DFT results

tetragonal LaPd2Ge2 (space group I4/mmm) | PET-OMAD-S (machine-learned potential) | unit cell volume 188.9 Å³ | number of formula units Z 2